Computed values

formula & symmetry & case & functional & remark & result & observed \\
\hline
anti-CdI2-type Ti2O & P-3m1 & dilute Al solute & r2SCAN & it replaces Ti & dissolution enthalpy under solute-saturated conditions 1.35 eV; volume change ΔV -1.6 Å³ per solute atom & - \\
LaMgI$_5$ & Cmcm & - & r2SCAN+rVV10 & - & energy per unit area required to peel a layer from the bulk 12.2 meV Å⁻² & - \\
MgS & F-43m & - & r2SCAN & - & binding energy per atom relative to free atoms 3.98 eV atom⁻¹ & MgS (Fm-3m): cohesive energy = 4 eV per atom (from formation heats) \\
Bi2Se2S & Pnma & S on Bi's site, site 4c at 0.01 0.25 0.17, in the growth that favours it most & r2SCAN+rVV10 with HSE06 band edges & - & formation energy (charge +1, Fermi level at VBM) 0.48 eV; formation energy (charge 0, Fermi level at VBM) 1.48 eV; formation energy (charge -1, Fermi level at VBM) 1.56 eV & - \\
NaCdIrH$_6$ & F$\bar{4}$3m & using the NaMgIrH$_6$ cell parameters & HSE06+BSE & - & n at 589 nm including e–h interaction 2.399 & - \\
Al$_{0.3125}$Ga$_{0.6875}$As$_{0.9375}$Sb$_{0.0625}$/Hg$_{0.4375}$Zn$_{0.5}$Mg$_{0.0625}$S$_{0.875}$Te$_{0.125}$ heterostructure, (110) orientation, at the in-plane lattice constant of GaAs & - & - & HSE06 + SOC & - & hole barrier from Al$_{0.3125}$Ga$_{0.6875}$As$_{0.9375}$Sb$_{0.0625}$ into Hg$_{0.4375}$Zn$_{0.5}$Mg$_{0.0625}$S$_{0.875}$Te$_{0.125}$ 0.676 eV; calculated energy gap of Al$_{0.3125}$Ga$_{0.6875}$As$_{0.9375}$Sb$_{0.0625}$ 1.569 eV; calculated energy gap of Hg$_{0.4375}$Zn$_{0.5}$Mg$_{0.0625}$S$_{0.875}$Te$_{0.125}$ 1.377 eV & - \\
KY3Ag2Se6 & C2/m & - & r2SCAN+rVV10 & - & 3p orbital population per K atom (occupied states) 6.0; occupied K 3p band centre relative to the VBM -12.90 eV; 4d orbital population per Ag atom (occupied states) 9.9; occupied Ag 4d band centre relative to the VBM -3.04 eV; 4d orbital population per Y atom (occupied states) 1.8; 4p orbital population per Se atom (occupied states) 4.8 & - \\
Ba2Ag2Au3 & Cmcm & - & r2SCAN & - & ε$_2$ at 0.5 eV excluding the intraband (Drude) term 45; ε$_2$ at 0.75 eV excluding the intraband (Drude) term 34; ε$_2$ at 1 eV excluding the intraband (Drude) term 26; ε$_2$ at 1.25 eV excluding the intraband (Drude) term 29; ε$_2$ at 1.5 eV excluding the intraband (Drude) term 21; ε$_2$ at 2 eV excluding the intraband (Drude) term 13 & - \\
barium zinc niobium oxide (Ba$_3$ZnNb$_2$O$_9$) & P$\bar{3}$m1 & n-type carriers & r2SCAN + SOC & - & 600 K Seebeck coefficient when doped to 1e+18 carriers per cubic centimeter -711 μV K⁻¹; 600 K Seebeck coefficient when doped to 1e+19 carriers per cubic centimeter -514 μV K⁻¹; 600 K Seebeck coefficient when doped to 1e+20 carriers per cubic centimeter -327 μV K⁻¹; 600 K Seebeck coefficient when doped to 1e+21 carriers per cubic centimeter -168 μV K⁻¹ & - \\
Sr$_2$GaNbO$_6$ & I4/m & point defect Pr$_{\mathrm{Sr}}$ & r2SCAN with HSE06 band edges & further charges may be stable; 4f levels left out & (+/0) donor level above the valence band 4.22 eV & - \\
cubic Ge(110)/triclinic Te$_3$SeO$_8$(001) interface & - & - & r2SCAN+rVV10 & - & work of separation 0.409 J/m2; minimum interfacial distance 1.92 angstrom; dipole-induced potential shift at the interface 0.891 eV & - \\
Hf$_2$VAu & P4/nmm & - & r2SCAN & - & heat of formation -0.32 eV atom⁻¹ & - \\
Sr$_3$ZnON$_2$ & P4/mmm & evaluated at temperature T = 300 K & r2SCAN & - & frequency ω at which the normalized cumulative κ$_L$ of 100 nm grains reaches 50% 93 cm^-1; frequency ω at which the normalized cumulative κ$_L$ of 100 nm grains reaches 90% 249 cm^-1 & - \\
SrCa$_2$Pd$_2$ & P4/mbm & point defect Pt$_{\mathrm{Pd}}$, site fraction 1/12 & HSE06 & - & electronic density of states near the Fermi level (within about 0.4 eV) 0.370 states/eV per atom & - \\
CdI2-type VCl2 & P-3m1 & at 300 K & r2SCAN+U+rVV10 & - & third-order force as a percentage of the second-order force for classical thermal displacements 20; percent 4-phonon contribution to τ⁻¹ of heat-carrying phonons 15; 100 × κ$_C$/(κ$_P$ + κ$_C$) 0.00 & - \\
CaPt2Sn & P63/mmc & - & r2SCAN & - & calculated band-gap energy (incl. SOC) 0.00 eV & - \\
TiTaInC & P$\bar{6}$m2 & - & r2SCAN & - & 3d orbital population per Ti atom (occupied states) 2.8; DOS-weighted average of E − E$_F$ over occupied Ti 3d states -2.55 eV; 5d orbital population per Ta atom (occupied states) 3.9; DOS-weighted average of E − E$_F$ over occupied Ta 5d states -3.21 eV; 5s orbital population per In atom (occupied states) 1.1; DOS-weighted average of E − E$_F$ over occupied In 5s states -5.95 eV & - \\
Ba$_3$Sc$_2$WO$_9$ & P$\bar{3}$m1 & - & r2SCAN & - & distance to the convex hull 0.0 meV atom⁻¹; cohesive energy per atom 6.51 eV atom⁻¹; volumetric mass density 6.56 g/cm3; E$_{form}$ (SOC) -3.322 eV atom⁻¹ & - \\
La$_4$GeBiN & Cmcm & - & r2SCAN+rVV10 & - & N(E$_F$) with SOC 0.51 per eV per atom & - \\
Si/Si$_{0.1875}$Ge$_{0.71875}$Sn$_{0.09375}$ heterostructure, (001) orientation, at the in-plane lattice constant of Ge$_{0.99}$Sn$_{0.01}$ & - & - & HSE06 + SOC & - & electron barrier from Si into Si$_{0.1875}$Ge$_{0.71875}$Sn$_{0.09375}$ 0.786 eV; hole barrier from Si into Si$_{0.1875}$Ge$_{0.71875}$Sn$_{0.09375}$ -0.519 eV; calculated energy gap of Si 0.442 eV; calculated energy gap of Si$_{0.1875}$Ge$_{0.71875}$Sn$_{0.09375}$ 0.709 eV & - \\
La6AuZn & I4/mmm & - & r2SCAN & - & 5d orbital population per La atom (occupied states) 2.3; DOS-weighted average of E − E$_F$ over occupied La 5d states -1.09 eV; 4f orbital population per La atom (occupied states) 0.1; DOS-weighted average of E − E$_F$ over occupied La 4f states -0.81 eV; 5d orbital population per Au atom (occupied states) 9.5; DOS-weighted average of E − E$_F$ over occupied Au 5d states -4.77 eV & - \\
ZnIn$_3$AsTe$_4$ & P1 & - & HSE06 + SOC & - & intrinsic conductivity normalised by the scattering time τ along the axis of highest σ at 600 K 2.6e-05 ×10¹⁸ per Ω m s; intrinsic conductivity normalised by the scattering time τ along the axis of highest σ at 900 K 0.0024 ×10¹⁸ per Ω m s; second-largest principal value of intrinsic σ/τ at 600 K 2.6e-05 ×10¹⁸ per Ω m s; second-largest principal value of intrinsic σ/τ at 900 K 0.0024 ×10¹⁸ per Ω m s; σ/τ (no doping, third principal direction, T = 600 K) 2.4e-05 ×10¹⁸ per Ω m s; σ/τ (no doping, third principal direction, T = 900 K) 0.0021 ×10¹⁸ per Ω m s & - \\
AgCl & R3m & Se substituting for Cl (site 2 of 4), 1 in 16 & r2SCAN & doubtful: the moment doesn't fit the electron count, so bands are partly filled on this k-mesh & total magnetization of the cell 0.778 Bohr magnetons; maximum local spin moment 0.242 Bohr magnetons & - \\
HfGeS2 & R-3m & on the lattice of HfSnS2 & r2SCAN & without LO-TO splitting & highest Γ-point phonon frequency 333 cm^-1 & - \\